Simulation summary

- ZnSnN2 (P3m1), temperature: 300, mass of: Sn, mass: 178.5: Boltzmann equation in r²SCAN, with Sn's mass set to 178.5 off-diagonal share of the phonon thermal conductivity at room temperature from r2SCAN Boltzmann transport with one atomic species assigned a different mass 3.47 %, relative weight of four-phonon processes in the scattering of heat-conducting phonons at room temperature after changing the mass of one atomic species (r2SCAN Boltzmann transport) 11.3 %, κ-weighted median phonon MFP at room temperature with mass substitution on one element (Boltzmann transport, r2SCAN meta-GGA) 48.0 nm, BTE-calculated LTC along the a axis at room temperature using r2SCAN with one element assigned a different mass 7.50 W/mK, b-axis lattice thermal conductivity at room temperature (BTE, r2SCAN) with the atomic mass of one element changed 7.50 W/mK, κL along c at room temperature (r2SCAN BTE, mass of one atomic species changed) 8.08 W/mK
- Pb3(BO3)2 (P-1): r²SCAN mass density 7.42 g/cc, signed distance to the hull of all other phases (positive above) 43 meV atom⁻¹, atomization energy per atom 5.31 eV/atom
- Hf6CuGa2 (P-62m), neutral V_{Ga} center, 27-atom cell: optB86b-vdW near-Fermi-level density of states (DOS, window half-width ≈ 0.4 eV) 0.996 states/eV per atom
- Zn2GeO4 (I-42d), H_{i} center: the study of a defect in DD-RSH-CAM (with r²SCAN's lattice and size correction) donor ionisation energy EC − ED calculated with DD-RSH-CAM 0.27 eV, defect acceptor level above the VBM (DD-RSH-CAM) 5.56 eV, distance of the deepest charge transition level from the closer band edge, calculated with DD-RSH-CAM 0.27 eV, H⁺ interstitial formation energy for EF at the top of the valence band (DD-RSH-CAM, chemical potential set by H2 gas) -3.57 eV
- Pd2SnBi (Pbcm): r²SCAN Pd 4d contribution to N(EF) in states per eV per Pd atom 0.31, Sn 5s contribution to N(EF) in states per eV per Sn atom 0.091, Sn 5p contribution to N(EF) in states per eV per Sn atom 0.48, Bi 6s contribution to N(EF) in states per eV per Bi atom 0.054, Bi 6p contribution to N(EF) in states per eV per Bi atom 0.50
- MgZr3As4 (Cmmm): r²SCAN ε2^inter(3 eV) 9.5, ε2^inter(5 eV) 11
- WSTe, As_{Te} center in a sheet, 1 in 12: HSE (remark: doubtful: the cells may be in different spin or electronic states, so their differences needn't come from the stated change) theoretical width of the largest electronic gap close to EF 1.443 eV, theoretical electronic gap between occupied and empty levels 0.000 eV
- CeHCl5 (C2/c): r²SCAN+rVV10 average Ce Bader charge 2.21 e, average H Bader charge 0.43 e, average Cl Bader charge -0.53 e